DD-PBE0 gives In2O3 (space group P63/mmc) a theoretical bandgap energy of 2.67 eV. When In2O3 (Ia-3) is measured, the band gap is 2.8 eV (indirect).
DFT (r2SCAN) gives MgRuIr2Ga4 (space group R-3m) a theoretical bandgap energy of 0.00 eV.
hybrid DFT (HSE06) gives Zr$_{2}$Pt$_{2}$GaBi (space group I$\bar{4}$2d, No. 122) a theoretical bandgap energy of 1.25 eV.
DFT (r2SCAN) predicts that CaMgPb (space group P4/nmm, No. 129) has a theoretical bandgap energy of 0.00 eV.